[PET-OMAD-S (machine-learned potential)] monoclinic CdPbSSe (P2/m) (remark: without LO-TO splitting): maximum zone-center phonon frequency (no LO-TO splitting) = 229 cm-1
[r²SCAN] triclinic NbON (P1): hull distance = 25 meV/atom, cohesive energy = 6.65 eV/atom, crystallographic density D_x = 6.32 g/cm^3